compound  space group  system  functional  remark  result
AlMnLa3S7  P63  -  r²SCAN  -  volume scaling exponent of the magnetic moment 0.17; bulk modulus B 59.6 GPa
Sr3(BO3)2 (strontium orthoborate)  C2/m  -  r²SCAN + SOC  -  electronic band gap at the r2SCAN+SOC level 4.04 eV
α-O  C2/m  at 1.5 GPa  LDA  -  cell volume per atom 13.1 Å³/atom
SrGa2B2O7  Cmcm  holes  r²SCAN + SOC  The holes are so heavy that they may hop rather than move in bands, which the calculation assumes  thermopower S with 1e+18 carriers/cm³ at 300 K 759 uV/K; thermopower S with 1e+19 carriers/cm³ at 300 K 561 uV/K; thermopower S with 1e+20 carriers/cm³ at 300 K 364 uV/K; thermopower S with 1e+21 carriers/cm³ at 300 K 177 uV/K
Pt2PdZnO6  Cmmm  -  r²SCAN  -  largest phonon frequency in the Brillouin zone 756 cm⁻¹; highest Γ-point LO phonon wavenumber 739 cm⁻¹; arithmetic mean of the phonon frequencies 391 cm⁻¹; equivalent Debye temperature for the first phonon frequency moment 751 K; widest gap in the phonon density of states 0 cm⁻¹; zero-point vibrational energy (ZPVE) 72.8 meV per atom
Ca2RuO4 (dicalcium ruthenate)  I4/mmm  -  HSE  -  calculated bandgap E_g for a single spin orientation 1.87 eV
Mg2BeCdS4  R3m  -  GGA-PBEsol  -  frequency of the lowest Γ-point optical mode (negative values denote imaginary frequencies) 22.78 cm⁻¹; direction-averaged optical dielectric constant 4.923; directionally averaged lattice thermal conductivity κ_L at 300 K 4.426 W/(m K); lattice contribution to the thermal conductivity normal to the c axis at 300 K 5.498 W/(m K); average lattice thermal conductivity of the isotopically pure crystal at 300 K 4.503 W/(m K); orientationally averaged refractive index in the long-wavelength limit 2.219
Ga4Ir4Ni5  I4/m  -  r²SCAN  -  total spin magnetic moment with spin-orbit coupling 1.89 μB per formula unit
FePd6Cu2  Fmmm  -  r²SCAN  -  Pd–Cu nearest-neighbor distance 2.58 Å; Fe–Pd nearest-neighbor distance 2.59 Å
ZnMoTi3  Cmcm  -  r²SCAN  -  cell volume per atom 15.8 Å³/atom
InAg7Mg2Sb2  Cmmm  -  r²SCAN  -  average Bader volume per Mg atom 6.5 Å³; average Bader volume per Ag atom 20.7 Å³; average Bader volume per In atom 18.6 Å³; average Bader volume per Sb atom 31.3 Å³
AlZrRu2(111) slab  P4/mmm  -  r²SCAN  -  surface energy σ 2.30 J m⁻²
Nb2TiSi5Ge  C2  -  optB86b-vdW  doubtful: it includes the strain energy of another functional's geometry  excess enthalpy over a mechanical mixture of C222 TiNb2Ge6 and C222 TiNb2Si6 11.81 meV per atom
Hf8Sc17CsSe28S14  C2/m  -  r²SCAN+rVV10  -  cell volume per atom 26.2 Å³/atom
Cu(NO3)2 (copper dinitrate)  P-1  -  r²SCAN+rVV10  -  average phonon frequency of the Cu atoms 186 cm⁻¹; average phonon frequency of the N atoms 927 cm⁻¹; average phonon frequency of the O atoms 507 cm⁻¹
Mo7Sc6  R-3m  -  r²SCAN  -  optical absorption per unit volume of a small spherical particle in water between 400 and 700 nm 14 μm²/μm³; optical absorption per unit volume of a small spherical particle in water between 700 and 1350 nm 3.9 μm²/μm³
TlLiO2  I41/amd  -  r²SCAN shifted to the HSE06 gap  -  refractive index in the long-wavelength limit 2.32; ε_∞ 5.38; index of refraction at 589 nm 2.52; birefringence Δn at long wavelengths 0.022; birefringence (λ = 589 nm) 0.044; direct optical absorption onset E_onset at 1 μm⁻¹ 2.53 eV
Mn3Pd4Sn  I4/mmm  -  r²SCAN  -  total spin magnetic moment with spin-orbit coupling 4.71 μB per formula unit
PdNi2Te6  P-31m  -  r²SCAN+rVV10  -  lightness in the CIE L*a*b* color space 87; CIELAB a* -2; CIELAB b* (+ yellow, − blue) 6; chroma C* 7
BiAgSr(110) slab  F-43m  5.0 Å film  r²SCAN  -  surface energy σ 0.61 J m⁻²
SnLa  Cmcm  119Sn Mössbauer parameters  r²SCAN  -  Sn Mössbauer shift δ (w.r.t. CaSnO3 or SnO2) 1.97 mm/s; quadrupolar splitting for Sn 1.27 mm/s; V_zz at the Sn nucleus -15.3 ×10²¹ V/m²; η of the EFG at Sn 0.18
Ba2MgZn3Ga4  P-4m2  -  r²SCAN  -  optical absorption per unit volume of a small spherical particle in water between 400 and 700 nm 17 μm²/μm³; optical absorption per unit volume of a small spherical particle in water between 700 and 1350 nm 6.8 μm²/μm³
Bi4Au2Ba  P42/mnm  -  r²SCAN+rVV10  -  lightness in the CIE L*a*b* color space 82; CIELAB a* -2; CIELAB b* (+ yellow, − blue) 3; chroma C* 3
AlCr2B6  P6/mmm  -  r²SCAN  -  magnetic moment at the Cr site 1.79 μ_B